Computed values

C14 Laves phase NbFe2 (P63/mmc) by r2SCAN -> bare Drude plasma energy 2.79 eV, absorptance averaged over the solar spectrum in the opaque limit 38 %, luminous transmittance of a 10 nm thick film 14 %, average interband dielectric loss factor ε″ over the 800–2500 nm band 47
Ir-Pd-Be compound IrPd2Be3 (P4/mmm) by r2SCAN -> V/N 11 A^3/atom
Ni-Cu-Sn compound NiCu4Sn (Pmmn) by r2SCAN -> bare Drude plasma energy 6.22 eV, minimum unscreened ħω_p over polarizations 5.86 eV, lowest plasmon energy 15.19 eV, plasmonic quality factor −ε_1/ε_2 at 633 nm 0.55, absorptance averaged over the solar spectrum in the opaque limit 30 %, luminous transmittance of a 10 nm thick film 27 %
V-Mn-Fe compound VMnFe6 (Pm-3) by r2SCAN -> principal EFG component V_zz at the V site 0.00 ×10²¹ V/m², principal EFG component V_zz at the Mn site 0.00 ×10²¹ V/m², principal EFG component V_zz at the Fe site -4.28 ×10²¹ V/m², EFG asymmetry parameter η at the Fe site 0.69
bilayer with HfSSe on top of Sb2Te3 by r2SCAN+rVV10 with HSE06 band edges -> CBM of HfSSe relative to Sb2Te3 -0.223 eV
Fr3Ag3Sb2 (R-3m) by r2SCAN -> calculated band gap 1.6 eV
ordered ZnSn0.5Ge0.5N2 (I-4) by PET-MAD-S 1.6 (machine-learned potential) -> V/N 12 A^3/atom
CuBSe2 (Pna21), substitutional N on the Se site, site 4a at 0.06 0.6 0.66, in the growth that favours it most by r2SCAN with HSE06 band edges -> energy of defect formation with the Fermi level at the gap centre 1.91 eV